DFT results

We ran DFT-r2SCAN on KLa12BiSn2O24 [R3] and found that its cell volume (hexagonal axes) is 2142 Å³ and its number of formula units Z is 3.
We ran DFT-HSE06 on ordered Hf1.5Ti1.5Ru2Ir [P4/mmm] and found that its unit-cell volume (12 atoms) is 188.9 Å³.
We ran DFT-r2SCAN on CdInSnS4 [Imma] and found that its unit cell volume (Z = 4) is 670.0 Å³.
When RuCoAl2 [P4/mmm] is calculated with DFT-PBEsol, the conventional cell volume is 49.15 Å³, the number of atoms in the cell is 4 and the volume per atom is 12.29 Å³.
When CaCuCl4 [I4/mcm] is calculated with optPBE-vdW, the unit cell volume (24 atoms) is 561.2 Å³.
We ran DFT-r2SCAN on CdMgAsO4F [C2/c] and found that its unit-cell volume (Z = 4) is 381.7 Å³.
We ran DFT-HSE06 on Ba2HfMnO6 [Fm-3m] (remark: not the ground state) and found that its volume of the conventional unit cell is 518.0 Å³ and its number of atoms in the cell is 40.
We ran DFT-PBE on TaMo5N6 [Cm] and found that its unit cell volume (Z = 2) is 247.5 Å³.
When Sr3CaAu4P4 [C2/m] is calculated with DFT-PBEsol, the cell volume (24 atoms) is 525.8 Å³.
We ran PET-OMAD-S (machine-learned potential) on NaLi3Br4 [Pm-3m] and found that its cell volume V is 172.9 Å³, its number of formula units Z is 1 and its volume per atom is 21.61 Å³.
When Heusler Co2FeIn [Fm-3m] is calculated with CHGNet 0.3.0 (machine-learned potential), the unit cell volume is 213.9 Å³ and the number of atoms in the cell is 16.
We ran DFT-PBEsol on Mo2HfTaC2N2 [C2/m] and found that its volume of the unit cell (Z = 4) is 340.3 Å³ and its volume per atom is 10.64 Å³.
When Sc5As2 [C2/c] is calculated with DFT-r2SCAN, the volume of the conventional unit cell is 599.5 Å³, the number of atoms in the cell is 28 and the volume per atom is 21.41 Å³.
When arsenic sulfoiodide (AsSI) [Pnma] is calculated with PET-OMat-S+D3(BJ) (machine-learned potential), the volume of the conventional unit cell is 320.2 Å³ and the number of atoms in the cell is 12.
We ran AM05 on ordered In0.5Ga0.5As0.5Sb0.5 [Pmm2] and found that its conventional cell volume (4 atoms) is 116.3 Å³ and its volume per atom is 29.07 Å³.
When In [Im-3m] is calculated with PET-OMat-S (machine-learned potential), the unit cell volume (2 atoms) is 55.31 Å³.
When Lu2Pb2O7 [C2/m] is calculated with DFT-PBE, the unit cell volume (22 atoms) is 375.7 Å³.
We ran DFT-r2SCAN on AuAgSe4 [P2/c] and found that its unit-cell volume (Z = 2) is 286.8 Å³ and its volume per atom is 23.90 Å³.
We ran DFT-r2SCAN on Ag2CuTaTe4 [P-42m] and found that its cell volume is 247.7 Å³ and its number of formula units Z is 1.
We ran DFT-PBEsol on KRb3Ag4Se4 [I4mm] and found that its cell volume (24 atoms) is 639.1 Å³.
We ran DFT-PBEsol on CdZnSe2 [R3m] and found that its unit cell volume (hexagonal axes) is 302.8 Å³ and its number of formula units Z is 3.
We ran PET-OMAD-S (machine-learned potential) on ordered Ga0.25Al0.75P0.75Sb0.25 [Pmm2] and found that its cell volume is 178.2 Å³ and its number of atoms in the cell is 8.
We ran DFT-PBEsol on ordered In0.6Ga0.4P [I-4m2] and found that its unit cell volume is 463.7 Å³ and its number of atoms in the cell is 20.
We ran DFT-r2SCAN on LiSc2Pt2 [P4/mbm] and found that its unit cell volume is 186.5 Å³ and its number of formula units Z is 2.
We ran DFT-r2SCAN on BaSrB2O5 [P21/c] and found that its conventional cell volume is 1060 Å³ and its number of atoms in the cell is 72.
When silver copper sulfide (AgCuS) [P63/mmc] is calculated with DFT-r2SCAN, the unit-cell volume (Z = 2) is 99.03 Å³ and the volume per atom is 16.50 Å³.
We ran DFT (LDA) on rock-salt yttrium bismuthide and found that its unit cell volume (Z = 4) is 235.1 Å³.
When BAM (aluminum magnesium boride) is calculated with DFT-r2SCAN, the volume of the conventional unit cell is 493.4 Å³ and the number of atoms in the cell is 64.
When Mg7Al2O10 [P-1] is calculated with r2SCANh, the unit cell volume (Z = 4) is 701.5 Å³ and the volume per atom is 9.230 Å³.
We ran SevenNet-0 (machine-learned potential) on GaAl3N4 [P-43m] and found that its unit cell volume is 87.28 Å³ and its number of atoms in the cell is 8.
We ran DFT-r2SCAN on Ti6CN5 [C2/m] and found that its conventional cell volume is 231.2 Å³ and its number of atoms in the cell is 24.
We ran r2SCAN+U on Rb2FeO3 [Cmcm] and found that its volume of the conventional unit cell (24 atoms) is 405.4 Å³.